First-principles data

## Al1 Ca1 [Cmcm]
PET-MAD-S 1.6 (machine-learned potential) results
cell volume V (Z = 4): 218.0 Å³
volume per atom: 27.25 Å³

## NiAuS2 [P63/mmc]
r2SCAN meta-GGA results
unit cell volume: 140.6 Å³
number of atoms in the cell: 8

## Fr2 Ge1 P2 [Ibam]
r2SCAN+rVV10 results
unit-cell volume (20 atoms): 701.2 Å³
volume per atom: 35.06 Å³

## Sc2Cd [P63/mmc]
GGA-PBEsol results
volume of the unit cell (6 atoms): 132.0 Å³

## K3CaNp2O9 [P3m1]
r2SCAN+U results
unit cell volume: 234.0 Å³
number of atoms in the cell: 15

## In2 La1 O6 Sc1 [P-6m2]
GGA-PBEsol results
unit cell volume: 145.7 Å³
number of atoms in the cell: 10

## K1 Na1 Te3 Zr1 [P2_1/m]
r2SCAN+rVV10 results
unit-cell volume (Z = 2): 434.6 Å³

## RbK(OH)2 [P21]
r2SCAN+rVV10 results
unit-cell volume: 171.4 Å³
number of formula units Z: 2

## Li2TiS3 [C2/c]
r2SCAN+rVV10 results
cell volume: 383.5 Å³
number of formula units Z: 4

## Mo1 O6 W1 [P4/mmm]
PBEsol+U results
cell volume V: 109.5 Å³
number of formula units Z: 1

## beta-gallium sesquiselenide [Cc]
r2SCAN+rVV10 results
volume of the conventional unit cell (20 atoms): 493.0 Å³

## HfZrTi2Ge4Si4 [C2]
PET-OMAD-S (machine-learned potential) results
cell volume V (24 atoms): 378.2 Å³

## Ba2Bi2Se5 [P-3m1]
rev-vdW-DF2 results
volume of the unit cell: 287.6 Å³
number of atoms in the cell: 9

## Ag1 Pt1 Ta3 W3 [Pmmm]
r2SCAN meta-GGA results
cell volume: 132.8 Å³
number of formula units Z: 1

## Al2 Cr1 N3 Y6 [C2/m]
r2SCAN meta-GGA results
remark: not the ground state
unit cell volume: 485.0 Å³
number of atoms in the cell: 24

## ZrAs2O6F2 [P-3m1]
DFT-LDA results
remark: doubtful: it relaxed to a cell whose proportions differ from the given one's by over 8%
cell volume V: 154.5 Å³
number of formula units Z: 1
volume per atom: 14.04 Å³

## Ba1 Hf1 O2 S1 [P4/mmm]
GGA-PBEsol results
unit cell volume (Z = 1): 89.33 Å³
volume per atom: 17.87 Å³

## Al1 Mo2 V2 [C2/m]
r2SCAN meta-GGA results
volume of the unit cell: 290.6 Å³
number of formula units Z: 4

## BaCa3Zn4Sn4 [Cm]
GGA-PBEsol results
volume of the conventional unit cell (24 atoms): 588.6 Å³

## SrZnF4 [P4/mmm]
GGA-PBEsol results
volume of the unit cell (6 atoms): 78.00 Å³

## CaMgVI6 [P312]
rVV10 results
unit cell volume (9 atoms): 321.7 Å³
volume per atom: 35.74 Å³

## C1 Ga1 Mo1 Re1 [P-3m1]
GGA-PBEsol results
unit cell volume (Z = 2): 101.5 Å³

## Ag1 Pd1 Sb4 [P4/mmm]
GGA-PBEsol results
cell volume V: 147.2 Å³
number of formula units Z: 1

## titanyl fluoride [C2]
r2SCAN meta-GGA results
volume of the conventional unit cell: 208.8 Å³
number of atoms in the cell: 16

## In1 N5 Sc4 [I4/m]
PET-OMat-S (machine-learned potential) results
unit-cell volume: 236.5 Å³
number of formula units Z: 2

## ScSn [I41/amd]
r2SCAN meta-GGA results
cell volume (Z = 4): 181.3 Å³
volume per atom: 22.66 Å³

## C5 Hf1 Si4 [I-4]
SevenNet-l3i5 (machine-learned potential) results
unit cell volume: 225.7 Å³
number of atoms in the cell: 20
volume per atom: 11.28 Å³

## Ag1 Au1 Fe4 Y6 [I4/mmm]
MACE-MPA-0 (machine-learned potential) results
cell volume (Z = 2): 514.4 Å³
volume per atom: 21.43 Å³

## Rh4SiP [R-3m]
r2SCAN meta-GGA results
volume of the unit cell (hexagonal axes, Z = 3): 254.7 Å³

## F2 O1 Pt1 [Pbcn]
r2SCAN+rVV10 results
conventional cell volume: 365.8 Å³
number of formula units Z: 8

## Cr1 Cu3 [Pm-3m]
PET-OMat-S (machine-learned potential) results
remark: not the ground state
unit cell volume: 50.87 Å³
number of atoms in the cell: 4

## Al2 S1 Te2 [Imm2]
HISS results
unit cell volume: 292.9 Å³
number of formula units Z: 2